r2SCAN+U run on monoclinic ZnCoGe₂O₆ (P2₁/c, no. 14) finished: energy above the convex hull = 42 meV per atom, crystal density = 5.24 g/cc